Calculated properties

YTiP2 (R-3m) | r²SCAN | energy above hull (E_hull) 108 meV/atom | crystal binding energy relative to isolated atoms 5.38 eV atom⁻¹ | total DOS at the Fermi energy 0.49 per eV per atom | Sommerfeld constant without mass enhancement 4.64 mJ/(mol K²) | theoretical density 4.39 g/cm^3
TiCo8 (I4/mmm), uniaxially strained by -1.6% along [001] | PBEsol+DMFT | γ 93.15 mJ/(mol K²)
AgCu3Mn4O12 (Im-3) | r2SCAN+U | energy above hull (E_hull) 53 meV/atom | total DOS at the Fermi energy 0.30 per eV per atom | Sommerfeld constant without mass enhancement 14.2 mJ/(mol K²) | theoretical density 6.30 g/cm^3
Ti4Sb3 (I-43d) | r²SCAN | energy above hull (E_hull) 30 meV/atom | crystal binding energy relative to isolated atoms 4.30 eV atom⁻¹ | total DOS at the Fermi energy 0.88 per eV per atom | Sommerfeld constant without mass enhancement 14.56 mJ/(mol K²) | theoretical density 6.73 g/cm^3 | E_form (SOC) -0.536 eV atom⁻¹
MoAl4 (I4/m) | PBEsol+DMFT | γ 8.030 mJ/(mol K²)
Hf3Nb4N7 (C2/m) | PBEsol+DMFT | γ 7.35 mJ/(mol K²)
LiPdPt6 (Fm-3m) | r²SCAN | energy above hull (E_hull) 0.0 meV/atom | crystal binding energy relative to isolated atoms 5.23 eV atom⁻¹ | total DOS at the Fermi energy 1.05 per eV per atom | Sommerfeld constant without mass enhancement 19.76 mJ/(mol K²) | theoretical density 18.1 g/cm^3 | E_form (SOC) -0.252 eV atom⁻¹
Ca7Ni4Sn13 (P4/m) | r²SCAN | energy above hull (E_hull) 1 meV/atom | crystal binding energy relative to isolated atoms 3.67 eV atom⁻¹ | total DOS at the Fermi energy 0.42 per eV per atom | Sommerfeld constant without mass enhancement 24.0 mJ/(mol K²) | theoretical density 5.93 g/cm^3 | E_form (SOC) -0.522 eV atom⁻¹
triple perovskite barium nickel niobate (Ba3NiNb2O9) | r2SCAN+U | average atomic volume at 300 K 13.77 Å³/atom | ρ(300 K) 6.43 g/cm^3 | static bulk modulus B0 150 GPa | 0 K bulk modulus 146 GPa | 300 K bulk modulus 142 GPa | heat capacity Cp at 300 K 310 J/(mol K) [measured: density 6.554 g/cm³ (1:2 ordered hexagonal perovskite, theoretical density from lattice parameters)]
MoSi (P2_13) | PBEsol+DMFT | γ 3.652 mJ/(mol K²)
TiTaIr2 (P4/mmm) | r²SCAN | energy above hull (E_hull) 7 meV/atom | crystal binding energy relative to isolated atoms 7.53 eV atom⁻¹ | total DOS at the Fermi energy 0.49 per eV per atom | Sommerfeld constant without mass enhancement 4.60 mJ/(mol K²) | theoretical density 16.62 g/cm^3 | E_form (SOC) -0.804 eV atom⁻¹
SrCuGa2 (Cmcm) | r²SCAN | energy above hull (E_hull) 47 meV/atom | crystal binding energy relative to isolated atoms 3.25 eV atom⁻¹ | total DOS at the Fermi energy 0.38 per eV per atom | Sommerfeld constant without mass enhancement 3.56 mJ/(mol K²) | theoretical density 5.78 g/cm^3
CuSc7Cl12 (R-3) | r²SCAN | energy above hull (E_hull) 0.0 meV/atom | crystal binding energy relative to isolated atoms 4.41 eV atom⁻¹ | total DOS at the Fermi energy 0.36 per eV per atom | Sommerfeld constant without mass enhancement 17.2 mJ/(mol K²) | theoretical density 2.91 g/cm^3
Ni2CrSnO6 (R3) | r2SCAN+U | energy above hull (E_hull) 71 meV/atom | total DOS at the Fermi energy 0.35 per eV per atom | Sommerfeld constant without mass enhancement 8.2 mJ/(mol K²) | theoretical density 6.23 g/cm^3 | E_form (SOC) -1.636 eV atom⁻¹
WPd7 (Fm-3m) | PBEsol+DMFT | γ 9.608 mJ/(mol K²)
Sc4RuZnGa2 (R-3m) | r²SCAN | energy above hull (E_hull) 7 meV/atom | crystal binding energy relative to isolated atoms 4.32 eV atom⁻¹ | total DOS at the Fermi energy 0.44 per eV per atom | Sommerfeld constant without mass enhancement 8.24 mJ/(mol K²) | theoretical density 5.64 g/cm^3
Ru3Ir3Co (R3m), (11-20) slab, 4.0 Å thick | PBEsol+DMFT | γ 47.418 mJ/(mol K²)
TaPd6In (P4/mmm) | r²SCAN | energy above hull (E_hull) 0.0 meV/atom | crystal binding energy relative to isolated atoms 4.91 eV atom⁻¹ | total DOS at the Fermi energy 0.12 per eV per atom | Sommerfeld constant without mass enhancement 2.24 mJ/(mol K²) | theoretical density 12.46 g/cm^3 | E_form (SOC) -0.537 eV atom⁻¹
Ag6GeF12 (R-3) | r²SCAN | heat capacity at 50 K and constant volume 160 J/(mol K) | heat capacity at 100 K and constant volume 274 J/(mol K) | heat capacity at 200 K and constant volume 384 J/(mol K) | heat capacity at 298 K and constant volume 426 J/(mol K) | heat capacity at 600 K and constant volume 460 J/(mol K) | heat capacity at 1000 K and constant volume 469 J/(mol K)
Sr2Ag4Ga3Al (P-4m2) | r²SCAN | energy above hull (E_hull) 57 meV/atom | crystal binding energy relative to isolated atoms 3.02 eV atom⁻¹ | total DOS at the Fermi energy 0.44 per eV per atom | Sommerfeld constant without mass enhancement 10.4 mJ/(mol K²) | theoretical density 6.42 g/cm^3
MgCo6As2P2 (Amm2) | r²SCAN | energy above hull (E_hull) 88 meV/atom | crystal binding energy relative to isolated atoms 4.20 eV atom⁻¹ | total DOS at the Fermi energy 0.43 per eV per atom | Sommerfeld constant without mass enhancement 11.1 mJ/(mol K²) | theoretical density 7.43 g/cm^3
LaCu2Sn2 (P4/nmm) | r²SCAN | energy above hull (E_hull) 0.0 meV/atom | crystal binding energy relative to isolated atoms 4.15 eV atom⁻¹ | total DOS at the Fermi energy 0.36 per eV per atom | Sommerfeld constant without mass enhancement 4.25 mJ/(mol K²) | theoretical density 7.78 g/cm^3 | E_form (SOC) -0.501 eV atom⁻¹
CsEuAsS3 (P2_1/c) | r2SCAN+rVV10 | vibrational contribution to the entropy at 50 K 44.4 J/(mol K) | vibrational contribution to the entropy at 100 K 101.4 J/(mol K) | vibrational contribution to the entropy at 200 K 183.0 J/(mol K) | vibrational contribution to the entropy at 298 K 237.6 J/(mol K) | vibrational contribution to the entropy at 600 K 338.4 J/(mol K) | vibrational contribution to the entropy at 1000 K 414.0 J/(mol K)
Al4As2O9 (Pbam) | r²SCAN | heat capacity at 50 K and constant volume 20 J/(mol K) | heat capacity at 100 K and constant volume 75 J/(mol K) | heat capacity at 200 K and constant volume 183 J/(mol K) | heat capacity at 298 K and constant volume 252 J/(mol K) | heat capacity at 600 K and constant volume 333 J/(mol K) | heat capacity at 1000 K and constant volume 358 J/(mol K)
Y3Pd2Mg (P4/mmm) | PBEsol+DMFT | γ 11.790 mJ/(mol K²)
Mg2AgInS4 (Cm) | PET-OMAD-S (machine-learned potential) | frequency of the lowest Γ-point optical mode (negative values denote imaginary frequencies) 33.09 cm-1 | coefficient of linear expansion at 300 K averaged over the three principal axes 0.962 ppm/°C | overall Grueneisen parameter (T = 300 K) 0.095 | Cp(300 K) 180.80 J/(mol K) | standard entropy at 298.15 K 261.76 J/(mol K)
Mg6Ir5Zn (Cmmm) | r²SCAN | energy above hull (E_hull) 76 meV/atom | crystal binding energy relative to isolated atoms 4.27 eV atom⁻¹ | total DOS at the Fermi energy 0.39 per eV per atom | Sommerfeld constant without mass enhancement 11.0 mJ/(mol K²) | theoretical density 10.84 g/cm^3 | E_form (SOC) -0.303 eV atom⁻¹
amorphous Ag22Ge19As29Se30 (at.%) | r2SCAN+rVV10 (remark: a learned potential made the glass) | vibrational entropy at 300 K 5.05 k_B per atom | zero-point vibrational energy (ZPVE) 24.7 meV/atom
BaTb2O4 (Pnma) | r²SCAN | heat capacity at 50 K and constant volume 33.6 J/(mol K) | heat capacity at 100 K and constant volume 76.3 J/(mol K) | heat capacity at 200 K and constant volume 128.1 J/(mol K) | heat capacity at 298 K and constant volume 149.1 J/(mol K) | heat capacity at 600 K and constant volume 167.3 J/(mol K) | heat capacity at 1000 K and constant volume 172.2 J/(mol K)
Ti3RhZn2 (P4mm) | r²SCAN | energy above hull (E_hull) 68 meV/atom | crystal binding energy relative to isolated atoms 4.15 eV atom⁻¹ | total DOS at the Fermi energy 0.59 per eV per atom | Sommerfeld constant without mass enhancement 8.40 mJ/(mol K²) | theoretical density 6.87 g/cm^3
Mn2FeCuN (P4/mmm) | r²SCAN | energy above hull (E_hull) 102 meV/atom | crystal binding energy relative to isolated atoms 4.17 eV atom⁻¹ | total DOS at the Fermi energy 0.46 per eV per atom | Sommerfeld constant without mass enhancement 5.35 mJ/(mol K²) | theoretical density 6.92 g/cm^3
Ta7Rh6 (R-3m) | PBEsol+DMFT | γ 27.78 mJ/(mol K²)